{"formula": "Ga₃Al₅PAs₇", "sg": "No. 160", "xc": "HSE06", "volume of the conventional unit cell (hexagonal axes) [Å³]": 1082, "number of formula units Z": 3, "volume per atom [Å³]": 22.54}
{"formula": "TiWC", "sg": "No. 160", "xc": "PW91", "volume of the conventional unit cell (hexagonal axes, 9 atoms) [Å³]": 114.9, "volume per atom [Å³]": 12.77}
{"formula": "α-Sr2VO4", "sg": "I4/mmm", "xc": "PBEsol", "volume of the conventional unit cell [Å³]": 179.3, "number of atoms in the cell": 14}
{"formula": "InB₂P₃", "sg": "No. 119", "xc": "PET-OMAD-S (machine-learned potential)", "volume of the conventional unit cell (12 atoms) [Å³]": 183.4, "volume per atom [Å³]": 15.28}